Within r²SCAN+rVV10, Cs2HgNp3S8 [R3m] is found to have a states at Fermi level with spin-orbit coupling of 0.18 per eV per atom.
Within r²SCAN+rVV10, CrInTe2 [No. 160] is found to have a states at Fermi level with spin-orbit coupling of 0.24 per eV per atom.
Within r2SCAN, Hf6Ir7Al16 [Fm-3m] is found to have a states at Fermi level with spin-orbit coupling of 0.51 per eV per atom and a cohesive energy with spin-orbit coupling of 5.67 eV/atom.
AlZn11Hf [No. 12] was studied in r2SCAN, where its states at Fermi level with spin-orbit coupling equals 0.22 per eV per atom and its cohesive energy with spin-orbit coupling equals 2.07 eV/atom.
Ga2Au2ZrLa [No. 187] was studied in r2SCAN, where its states at Fermi level with spin-orbit coupling equals 0.60 per eV per atom.
Pt6MnLa2B [No. 166] was studied in r2SCAN, where its states at Fermi level with spin-orbit coupling equals 0.36 per eV per atom and its cohesive energy with spin-orbit coupling equals 5.69 eV/atom.
Within r2SCAN, IrMnZr2 [No. 123] is found to have a states at Fermi level with spin-orbit coupling of 0.86 per eV per atom and a cohesive energy with spin-orbit coupling of 5.68 eV/atom.
NbPd2Pt [I4/mmm] was studied in r2SCAN, where its states at Fermi level with spin-orbit coupling equals 0.50 per eV per atom.